Compound	Space group	Case	Functional	Formation energy in BEEF-vdW [eV per atom]	Spread of the formation energy over BEEF-vdW's ensemble [eV per atom]	Spread of the energy above the mixture of its competing phases [meV per atom]	Share of the ensemble in which it lies below the mixture of its competing phases [%]
Ba2Cl2Te	P-3m1	compare: mixture	BEEF-vdW	-2.412	0.159	2	0.00